Simulation summary

r2SCAN+rVV10, against HSE06's band edges predicts that interstitial H (Hᵢ) in PbI₂ (lead iodide) in No. 58 has a donor ionization energy ΔE_D from the conduction band edge of 1.14 eV, an interstitial hydrogen acceptor energy E_A − E_V of 1.51 eV and an ionization energy of the deepest defect level, measured from the nearer band edge of 1.14 eV.